[PET-MAD-S 1.6 (machine-learned potential)] GaSc4N5 (I-4): volume of the conventional unit cell (20 atoms) = 276.5 Å³
[r2SCAN+rVV10] DyZrSb (#139): volume of the conventional unit cell (12 atoms) = 298.9 Å³
[r2SCAN+rVV10] BaSrSbI (R3m): volume of the conventional unit cell (hexagonal axes, 12 atoms) = 510.5 Å³
[HSE06] Mg3LaSc2 (P4/mmm): volume of the conventional unit cell = 155.7 Å³, number of atoms in the cell = 6
[revTPSS] rock salt tin(II) selenide: volume of the conventional unit cell = 214.9 Å³, number of atoms in the cell = 8, volume per atom = 26.86 Å³
[PW91] A15 Mo3Si (Pm-3n): volume of the conventional unit cell = 119.3 Å³, number of atoms in the cell = 8
[SG4] MgHgS2 (R-3m): volume of the conventional unit cell (hexagonal axes) = 285.2 Å³, number of formula units Z = 3, volume per atom = 23.77 Å³
[PET-OMAD-S (machine-learned potential)] CaYIr4 (#216): volume of the conventional unit cell (24 atoms) = 419.3 Å³
[r2SCAN] Fe2Co4AlGe (#123): volume of the conventional unit cell = 91.52 Å³, number of formula units Z = 1
[PBEsol] Sc2SiTe (#166): volume of the conventional unit cell (hexagonal axes) = 265.8 Å³, number of formula units Z = 3, volume per atom = 22.15 Å³
[PET-OMat-S (machine-learned potential)] CdMnSe2 (#8): volume of the conventional unit cell (8 atoms) = 222.0 Å³
[r2SCAN] Hf5Sn2B8 (#187): volume of the conventional unit cell (15 atoms) = 187.1 Å³
[LDA] Al2InGaSe6 (R3): volume of the conventional unit cell (hexagonal axes) = 638.8 Å³, number of formula units Z = 3, volume per atom = 21.29 Å³
[r2SCAN+rVV10] germanium monotelluride (#216): volume of the conventional unit cell = 296.7 Å³, number of atoms in the cell = 8, volume per atom = 37.09 Å³
[r2SCAN] ThIr2BeSi (P4/nmm): volume of the conventional unit cell (10 atoms) = 164.5 Å³
[HSE06] Be2Ga4Sn2SiO14 (P1): volume of the conventional unit cell = 219.9 Å³, number of formula units Z = 1, volume per atom = 9.560 Å³
[MACE-MPA-0 (machine-learned potential)] W2SeO9 (Cmmm): volume of the conventional unit cell (Z = 2) = 353.5 Å³, volume per atom = 14.73 Å³
[HISS] InGaB2Sb4 (#38): volume of the conventional unit cell = 383.3 Å³, number of formula units Z = 2
[PBE+U] Na2MgFeF7 weberite: volume of the conventional unit cell = 572.9 Å³, number of formula units Z = 4
[r2SCAN] PtCd8 (#139): volume of the conventional unit cell (Z = 2) = 360.7 Å³
[r2SCAN] LiCaCd3InO6 (#5): volume of the conventional unit cell (24 atoms) = 299.3 Å³
[r2SCAN+rVV10] TaWCSe2 (#156): volume of the conventional unit cell (5 atoms) = 84.38 Å³
[r2SCAN] α-chromium metal (remark: doubtful): volume of the conventional unit cell (2 atoms) = 22.65 Å³
[PBE] In4NPAs2 (#1): volume of the conventional unit cell (Z = 1) = 204.0 Å³
[r2SCAN] Fe3As (I4/mmm): volume of the conventional unit cell (8 atoms) = 100.9 Å³
[r2SCAN] WC-type molybdenum monocarbide: volume of the conventional unit cell (2 atoms) = 20.68 Å³, volume per atom = 10.34 Å³
[AM05] Sr2ZrSnO6 (#123): volume of the conventional unit cell = 139.2 Å³, number of atoms in the cell = 10
[r2SCAN] MgZnS2 (#33): volume of the conventional unit cell = 337.9 Å³, number of formula units Z = 4
[MACE-MPA-0 (machine-learned potential)] wurtz-stannite CdCu2SiSe4: volume of the conventional unit cell = 371.6 Å³, number of atoms in the cell = 16
[r2SCAN] YC2 (Pa-3): volume of the conventional unit cell = 179.4 Å³, number of atoms in the cell = 12
[r2SCAN] La4Nb6O19 (#23): volume of the conventional unit cell (Z = 2) = 751.1 Å³
[PBEsol] YLuTa2O8 (#82): volume of the conventional unit cell = 286.0 Å³, number of formula units Z = 2